When hcp iridium is calculated with TPSS, the unit cell volume is 28.79 Å³, the number of atoms in the cell is 2 and the volume per atom is 14.40 Å³. We ran DFT (LDA) on Na$_{2}$V$_{3}$S$_{6}$Te [P-62m] and found that its unit cell volume (Z = 1) is 212.6 Å³.